Calculated properties

When n-type conduction in NiSi₆₄ (space group P4̄3m) is calculated with r2SCAN + spin-orbit coupling (remark: The undoped crystal's own electrons and holes change the coefficient by 10 μV/K or more up to 10¹⁸ per cm³ at 600 K and up to 10¹⁹ at 900 K, and the second set's often at heavier doping and lower temperature too. Those values hang on the gap, and on giving electrons and holes the same relaxation time. HSE06 gives these bands a gap of 0.98 eV), the Seebeck coefficient at 900 K and a carrier concentration of 1e+18 cm⁻³ is -106 μV/K, the Seebeck coefficient at 900 K and a carrier concentration of 1e+19 cm⁻³ is -296 μV/K, the Seebeck coefficient at 900 K and a carrier concentration of 1e+20 cm⁻³ is -224 μV/K and the Seebeck coefficient at 900 K and a carrier concentration of 1e+21 cm⁻³ is -101 μV/K.
When mobile holes (h⁺) in AlGaInSb₃ (space group Imm2) is calculated with HSE06 + spin-orbit coupling, the Seebeck coefficient at 900 K and a carrier concentration of 1e+18 cm⁻³ is 470 μV/K, the Seebeck coefficient at 900 K and a carrier concentration of 1e+19 cm⁻³ is 367 μV/K and the Seebeck coefficient at 900 K and a carrier concentration of 1e+20 cm⁻³ is 188 μV/K.
We ran HSE06 + spin-orbit coupling on n-type conduction in ordered Hg₀.₅Cd₀.₅Te (space group Cm) and found that its Seebeck coefficient at 900 K and a carrier concentration of 1e+18 cm⁻³ is -227 μV/K and its Seebeck coefficient at 900 K and a carrier concentration of 1e+19 cm⁻³ is -122 μV/K.
When n-type conduction in ZrCdRbF₇ (space group Cmcm) is calculated with HSE06 + spin-orbit coupling, the Seebeck coefficient at 900 K and a carrier concentration of 1e+18 cm⁻³ is -572 μV/K, the Seebeck coefficient at 900 K and a carrier concentration of 1e+19 cm⁻³ is -375 μV/K and the Seebeck coefficient at 900 K and a carrier concentration of 1e+20 cm⁻³ is -188 μV/K.
When mobile holes (h⁺) in TaBi₃O₇ (space group C222₁) is calculated with r2SCAN + spin-orbit coupling, the Seebeck coefficient at 900 K and a carrier concentration of 1e+18 cm⁻³ is 798 μV/K, the Seebeck coefficient at 900 K and a carrier concentration of 1e+19 cm⁻³ is 599 μV/K, the Seebeck coefficient at 900 K and a carrier concentration of 1e+20 cm⁻³ is 401 μV/K and the Seebeck coefficient at 900 K and a carrier concentration of 1e+21 cm⁻³ is 202 μV/K.
When mobile holes (h⁺) in TlClO₄ (thallium(I) perchlorate) (space group Pnma) is calculated with HSE06 + spin-orbit coupling, the Seebeck coefficient at 900 K and a carrier concentration of 1e+18 cm⁻³ is 768 μV/K, the Seebeck coefficient at 900 K and a carrier concentration of 1e+19 cm⁻³ is 570 μV/K, the Seebeck coefficient at 900 K and a carrier concentration of 1e+20 cm⁻³ is 373 μV/K and the Seebeck coefficient at 900 K and a carrier concentration of 1e+21 cm⁻³ is 188 μV/K.
When n-type conduction in Ga₂Te₃ (gallium(III) telluride) (space group I4₁md) is calculated with r2SCAN + spin-orbit coupling (remark: The undoped crystal's own electrons and holes change the coefficient by 10 μV/K or more up to 10¹⁸ per cm³ at 900 K, and the second set's often at heavier doping and lower temperature too. Those values hang on the gap, and on giving electrons and holes the same relaxation time. r2SCAN usually makes a gap too narrow. HSE06 gives these bands a gap of 1.41 eV), the Seebeck coefficient at 900 K and a carrier concentration of 1e+18 cm⁻³ is -635 μV/K, the Seebeck coefficient at 900 K and a carrier concentration of 1e+19 cm⁻³ is -469 μV/K, the Seebeck coefficient at 900 K and a carrier concentration of 1e+20 cm⁻³ is -276 μV/K and the Seebeck coefficient at 900 K and a carrier concentration of 1e+21 cm⁻³ is -101 μV/K.
When n-type conduction in Ba₂GeP₂ (space group P2₁/c) is calculated with r2SCAN + spin-orbit coupling (remark: The undoped crystal's own electrons and holes change the coefficient by 10 μV/K or more up to 10¹⁸ per cm³ at 600 K and up to 10¹⁹ at 900 K, and the second set's often at heavier doping and lower temperature too. Those values hang on the gap, and on giving electrons and holes the same relaxation time. r2SCAN usually makes a gap too narrow. HSE06 gives these bands a gap of 0.94 eV), the Seebeck coefficient at 900 K and a carrier concentration of 1e+18 cm⁻³ is -278 μV/K, the Seebeck coefficient at 900 K and a carrier concentration of 1e+19 cm⁻³ is -412 μV/K, the Seebeck coefficient at 900 K and a carrier concentration of 1e+20 cm⁻³ is -264 μV/K and the Seebeck coefficient at 900 K and a carrier concentration of 1e+21 cm⁻³ is -83 μV/K.
We ran r2SCAN + spin-orbit coupling on holes in MgTa2O6 (space group Pbcn) and found that its Seebeck coefficient at 900 K and a carrier concentration of 1e+18 cm⁻³ is 869 μV/K, its Seebeck coefficient at 900 K and a carrier concentration of 1e+19 cm⁻³ is 671 μV/K, its Seebeck coefficient at 900 K and a carrier concentration of 1e+20 cm⁻³ is 473 μV/K and its Seebeck coefficient at 900 K and a carrier concentration of 1e+21 cm⁻³ is 276 μV/K.
We ran HSE06 + spin-orbit coupling on mobile holes (h⁺) in CdGeAsP (space group I2₁2₁2₁) and found that its Seebeck coefficient at 900 K and a carrier concentration of 1e+18 cm⁻³ is 630 μV/K, its Seebeck coefficient at 900 K and a carrier concentration of 1e+19 cm⁻³ is 435 μV/K, its Seebeck coefficient at 900 K and a carrier concentration of 1e+20 cm⁻³ is 254 μV/K and its Seebeck coefficient at 900 K and a carrier concentration of 1e+21 cm⁻³ is 116 μV/K.
When n-type conduction in MgAg₂GeO₄ (space group I4̄) is calculated with r2SCAN + spin-orbit coupling (remark: The undoped crystal's own electrons and holes change the coefficient by 10 μV/K or more up to 10¹⁸ per cm³ at 900 K, and the second set's often at heavier doping and lower temperature too. Those values hang on the gap, and on giving electrons and holes the same relaxation time. r2SCAN usually makes a gap too narrow. HSE06 gives these bands a gap of 1.93 eV), the Seebeck coefficient at 900 K and a carrier concentration of 1e+18 cm⁻³ is -369 μV/K, the Seebeck coefficient at 900 K and a carrier concentration of 1e+19 cm⁻³ is -289 μV/K and the Seebeck coefficient at 900 K and a carrier concentration of 1e+20 cm⁻³ is -124 μV/K.
When n-type conduction in MgTe (magnesium telluride) (space group R3m) is calculated with HSE06 + spin-orbit coupling, the Seebeck coefficient at 900 K and a carrier concentration of 1e+18 cm⁻³ is -449 μV/K, the Seebeck coefficient at 900 K and a carrier concentration of 1e+19 cm⁻³ is -263 μV/K and the Seebeck coefficient at 900 K and a carrier concentration of 1e+20 cm⁻³ is -158 μV/K.
We ran r2SCAN + spin-orbit coupling on electrons in ZrI2 (space group Pmn21) (remark: The undoped crystal's own electrons and holes change the coefficient by 10 μV/K or more up to 10¹⁸ per cm³ at 300 K, up to 10²⁰ at 600 K and up to 10²⁰ at 900 K, and the second set's often at heavier doping and lower temperature too. Those values hang on the gap, and on giving electrons and holes the same relaxation time. r2SCAN usually makes a gap too narrow. HSE06 gives these bands a gap of 0.65 eV) and found that its Seebeck coefficient at 900 K and a carrier concentration of 1e+18 cm⁻³ is -37 μV/K, its Seebeck coefficient at 900 K and a carrier concentration of 1e+19 cm⁻³ is -53 μV/K, its Seebeck coefficient at 900 K and a carrier concentration of 1e+20 cm⁻³ is -176 μV/K and its Seebeck coefficient at 900 K and a carrier concentration of 1e+21 cm⁻³ is -150 μV/K.
We ran r2SCAN + spin-orbit coupling on electrons in Mg2OsH6 (space group Fm-3m) and found that its Seebeck coefficient at 900 K and a carrier concentration of 1e+18 cm⁻³ is -734 μV/K, its Seebeck coefficient at 900 K and a carrier concentration of 1e+19 cm⁻³ is -535 μV/K, its Seebeck coefficient at 900 K and a carrier concentration of 1e+20 cm⁻³ is -338 μV/K and its Seebeck coefficient at 900 K and a carrier concentration of 1e+21 cm⁻³ is -151 μV/K.
When n-type conduction in Bi₂OS₂ (space group P4/nmm) is calculated with HSE06 + spin-orbit coupling, the Seebeck coefficient at 900 K and a carrier concentration of 1e+18 cm⁻³ is -156 μV/K, the Seebeck coefficient at 900 K and a carrier concentration of 1e+19 cm⁻³ is -344 μV/K, the Seebeck coefficient at 900 K and a carrier concentration of 1e+20 cm⁻³ is -182 μV/K and the Seebeck coefficient at 900 K and a carrier concentration of 1e+21 cm⁻³ is -61 μV/K.
We ran r2SCAN + spin-orbit coupling on mobile holes (h⁺) in TiZrBa₂S₆ (space group R3̄m) (remark: The undoped crystal's own electrons and holes change the coefficient by 10 μV/K or more up to 10¹⁸ per cm³ at 300 K, up to 10¹⁹ at 600 K and up to 10²⁰ at 900 K, and the second set's often at heavier doping and lower temperature too. Those values, of which some even have their sign reversed, hang on the gap, and on giving electrons and holes the same relaxation time. r2SCAN usually makes a gap too narrow. HSE06 gives these bands a gap of 0.64 eV) and found that its Seebeck coefficient at 900 K and a carrier concentration of 1e+18 cm⁻³ is -52 μV/K, its Seebeck coefficient at 900 K and a carrier concentration of 1e+20 cm⁻³ is 230 μV/K and its Seebeck coefficient at 900 K and a carrier concentration of 1e+21 cm⁻³ is 153 μV/K.